Computed values

At the r2SCAN level, LiLu2RuO6 (P2_1/c) shows a unit-cell volume of 217.6 Å³, a number of atoms in the cell of 20 and a volume per atom of 10.88 Å³.